First-principles data

Formula & Space group & Case & Functional & Remark & Result & lab value \\
\hline
W2Te3 & Cm & - & PET-MAD, harmonic, at constant volume, on a structure that the potential relaxed and DFT didn't & - & constant-volume heat capacity C_V at 298 K (MLIP, harmonic approximation) 120.5 J/(mol K) & - \\
SrCa2WN4 & Pmn21 & - & r2SCAN & - & constant-volume heat capacity (Cv, 50 K) 31.2 J/(mol K); constant-volume heat capacity (Cv, 100 K) 72.8 J/(mol K); constant-volume heat capacity (Cv, 200 K) 127.2 J/(mol K); constant-volume heat capacity (Cv, 298 K) 154.4 J/(mol K); constant-volume heat capacity (Cv, 600 K) 184.8 J/(mol K); constant-volume heat capacity (Cv, 1000 K) 193.6 J/(mol K) & - \\
a-SbTeSe (atomic ratio Sb:Te:Se = 57:28:15) & - & - & r²SCAN+rVV10 & a learned potential made the glass & S_vib(300 K) 5.86 k_B per atom; energy of zero-point motion 18.2 meV per atom & - \\
beta-TiCu4 & - & - & PBEsol+DMFT & - & γ_el 6.120 mJ/(mol K²) & - \\
Sr2FeNbO6 & P21/c & - & r²SCAN+U & - & phonon entropy S_ph(50 K) 15 J/(mol K); phonon entropy S_ph(100 K) 59 J/(mol K); phonon entropy S_ph(200 K) 150 J/(mol K); phonon entropy S_ph(298 K) 224 J/(mol K); phonon entropy S_ph(600 K) 379 J/(mol K); phonon entropy S_ph(1000 K) 502 J/(mol K) & - \\
Cs2Cu2CrTe4 & C2/m & - & r²SCAN+rVV10 & - & hull distance 9 meV per atom; E_coh 3.27 eV per atom; DOS at the Fermi level 0.30 per eV per atom; bare Sommerfeld coefficient 6.30 mJ/(mol K²); volumetric mass density 5.94 g/cc; formation enthalpy with spin-orbit coupling -0.644 eV per atom & - \\
a-Nb–Ti–O (20.4 at.% Nb, 9.6 at.% Ti and 70.1 at.% O) & - & - & r²SCAN+rVV10 & a learned potential made the glass & S_vib(300 K) 2.26 k_B per atom; energy of zero-point motion 72.4 meV per atom & - \\
strontium chromium rhenium oxide (Sr2CrReO6) & Fm-3m & - & r²SCAN+U & - & hull distance 0.0 meV per atom; DOS at the Fermi level 0.26 per eV per atom; bare Sommerfeld coefficient 6.1 mJ/(mol K²); volumetric mass density 7.08 g/cc; formation enthalpy with spin-orbit coupling -2.647 eV per atom & - \\
Fe5IrSi2 & P-4m2 & - & r2SCAN & - & hull distance 11 meV per atom; E_coh 5.27 eV per atom; DOS at the Fermi level 0.62 per eV per atom; bare Sommerfeld coefficient 11.76 mJ/(mol K²); volumetric mass density 9.40 g/cc; formation enthalpy with spin-orbit coupling -0.294 eV per atom & - \\
ZrRhP & Pnma & - & r2SCAN & - & V(300 K) 15.42 Å³/atom; density at 300 K 8.08 g/cc; bulk modulus without zero-point or thermal effects 209 GPa; bulk modulus at 0 K 205 GPa; bulk modulus at 300 K 201 GPa; C_p(300 K) 69.0 J/(mol K) & - \\
TiCo2In & Fm-3m & - & PBEsol+DMFT & - & γ_el 28.704 mJ/(mol K²) & - \\
Cr3FeCo4 & I4/mmm & -1.5% (001) biaxial strain & PBEsol+DMFT & - & γ_el 32.728 mJ/(mol K²) & - \\
Sr2P7Br & P213 & - & r2SCAN & - & constant-volume heat capacity (Cv, 50 K) 75 J/(mol K); constant-volume heat capacity (Cv, 100 K) 130 J/(mol K); constant-volume heat capacity (Cv, 200 K) 193 J/(mol K); constant-volume heat capacity (Cv, 298 K) 219 J/(mol K); constant-volume heat capacity (Cv, 600 K) 241 J/(mol K); constant-volume heat capacity (Cv, 1000 K) 246 J/(mol K) & - \\
Zr2Ga & P63/mmc & - & r2SCAN & - & hull distance 40 meV per atom; E_coh 5.23 eV per atom; DOS at the Fermi level 0.94 per eV per atom; bare Sommerfeld coefficient 6.63 mJ/(mol K²); volumetric mass density 6.99 g/cc & - \\
MgY3O & Pm-3m & - & PET-OMAD-S (machine-learned potential) & - & lowest zone-centre optic mode frequency (negative when imaginary) 139.1 cm⁻¹; average linear thermal expansion coefficient at 300 K 11.83 10⁻⁶/K; macroscopic Grüneisen parameter at 300 K 1.470; constant-pressure heat capacity at 300 K 115.90 J/(mol K); third-law entropy at 298.15 K 151.35 J/(mol K) & - \\
CrPd6Cu & P4/mmm & - & r2SCAN & - & hull distance 5 meV per atom; E_coh 4.11 eV per atom; DOS at the Fermi level 1.24 per eV per atom; bare Sommerfeld coefficient 23.36 mJ/(mol K²); volumetric mass density 10.84 g/cc & - \\
Gd3Sc5O12 & Ia-3d & - & r2SCAN & - & phonon entropy S_ph(50 K) 26 J/(mol K); phonon entropy S_ph(100 K) 102 J/(mol K); phonon entropy S_ph(200 K) 268 J/(mol K); phonon entropy S_ph(298 K) 412 J/(mol K); phonon entropy S_ph(600 K) 716 J/(mol K); phonon entropy S_ph(1000 K) 960 J/(mol K) & - \\
Li2PaGeSe4 & P2/m & - & r2SCAN & - & hull distance 84 meV per atom; E_coh 4.12 eV per atom; DOS at the Fermi level 0.17 per eV per atom; bare Sommerfeld coefficient 3.20 mJ/(mol K²); volumetric mass density 5.75 g/cc; formation enthalpy with spin-orbit coupling -1.181 eV per atom & - \\
RhGa3P2 & Cm & - & PET-MAD, harmonic, on a structure that the potential relaxed and DFT didn't & - & MLIP ratio of the top to the bottom of the first phonon gap (1 if gapless) 1.11; zero-point energy from a machine-learned potential 39.5 meV per atom; vibrational entropy at 298 K from a machine-learning potential 175.8 J/(mol K) & - \\
Ag5AuF4 & Cm & - & r2SCAN & - & phonon entropy S_ph(50 K) 66 J/(mol K); phonon entropy S_ph(100 K) 155 J/(mol K); phonon entropy S_ph(200 K) 291 J/(mol K); phonon entropy S_ph(298 K) 382 J/(mol K); phonon entropy S_ph(600 K) 551 J/(mol K); phonon entropy S_ph(1000 K) 677 J/(mol K) & - \\
LaPtGe3 & I4mm & - & r2SCAN & - & hull distance 11 meV per atom; E_coh 5.05 eV per atom; DOS at the Fermi level 0.25 per eV per atom; bare Sommerfeld coefficient 2.95 mJ/(mol K²); volumetric mass density 9.03 g/cc; formation enthalpy with spin-orbit coupling -0.791 eV per atom & - \\
K3La2PaSe6 & C2/m & - & r²SCAN+rVV10 & - & hull distance 26 meV per atom; E_coh 4.76 eV per atom; DOS at the Fermi level 0.48 per eV per atom; bare Sommerfeld coefficient 13.6 mJ/(mol K²); volumetric mass density 4.91 g/cc; formation enthalpy with spin-orbit coupling -1.899 eV per atom & - \\
LaZn10Al2 & Fmmm & - & r2SCAN & - & hull distance 46 meV per atom; E_coh 2.19 eV per atom; DOS at the Fermi level 0.26 per eV per atom; bare Sommerfeld coefficient 7.8 mJ/(mol K²); volumetric mass density 6.72 g/cc & - \\
LaMg2Au4Zn & R-3m & - & r2SCAN & - & hull distance 72 meV per atom; E_coh 3.42 eV per atom; DOS at the Fermi level 0.47 per eV per atom; bare Sommerfeld coefficient 8.96 mJ/(mol K²); volumetric mass density 10.73 g/cc; formation enthalpy with spin-orbit coupling -0.621 eV per atom & - \\
Yb2RhIrO6 & C2/m & - & r2SCAN & - & hull distance 53 meV per atom; E_coh 5.52 eV per atom; DOS at the Fermi level 0.74 per eV per atom; bare Sommerfeld coefficient 17.3 mJ/(mol K²); volumetric mass density 11.06 g/cc; formation enthalpy with spin-orbit coupling -2.177 eV per atom & - \\
Mg3Pt2Ga & Fd-3m & - & r2SCAN & - & hull distance 8 meV per atom; E_coh 3.99 eV per atom; DOS at the Fermi level 0.36 per eV per atom; bare Sommerfeld coefficient 5.04 mJ/(mol K²); volumetric mass density 8.53 g/cc; formation enthalpy with spin-orbit coupling -0.746 eV per atom & - \\
ZrFeSb & P63mc & - & r2SCAN & - & hull distance 140 meV per atom; E_coh 4.70 eV per atom; DOS at the Fermi level 0.35 per eV per atom; bare Sommerfeld coefficient 2.46 mJ/(mol K²); volumetric mass density 7.87 g/cc; formation enthalpy with spin-orbit coupling -0.401 eV per atom & - \\
LiPb2OsO6 & I4/m & - & r2SCAN & - & hull distance 0.0 meV per atom; E_coh 4.60 eV per atom; DOS at the Fermi level 0.21 per eV per atom; bare Sommerfeld coefficient 4.9 mJ/(mol K²); volumetric mass density 9.49 g/cc; formation enthalpy with spin-orbit coupling -1.296 eV per atom & - \\
Mn6Si2B & P-62m & - & r2SCAN & - & hull distance 38 meV per atom; E_coh 4.19 eV per atom; DOS at the Fermi level 0.44 per eV per atom; bare Sommerfeld coefficient 9.36 mJ/(mol K²); volumetric mass density 6.12 g/cc & - \\
Mn2Hg5 & P4/mbm & - & r2SCAN & - & E_coh 1.23 eV per atom; DOS at the Fermi level 0.37 per eV per atom; bare Sommerfeld coefficient 6.09 mJ/(mol K²); volumetric mass density 12.61 g/cc; formation enthalpy with spin-orbit coupling -0.019 eV per atom & density = 12.85 g/cm³ (Mn2Hg5 type), formation enthalpy = -32.2 kJ/mol \\
Zr2MnAl3 & R-3m & - & r2SCAN & - & hull distance 9 meV per atom; E_coh 4.77 eV per atom; DOS at the Fermi level 0.72 per eV per atom; bare Sommerfeld coefficient 10.14 mJ/(mol K²); volumetric mass density 5.03 g/cc & - \\
ZrV5 & Cmmm & - & PBEsol+DMFT & - & γ_el 38.052 mJ/(mol K²) & - \\